Computed values

Within r²SCAN with HSE06 band edges, an In$_{Cd}$ center in BeCdSi$_2$P$_4$ (I$\bar{4}$, no. 82) is found to have a (+/0) defect level above the top of the valence band of 2.02 eV and a (+/0) defect level below the bottom of the conduction band of 0.04 eV.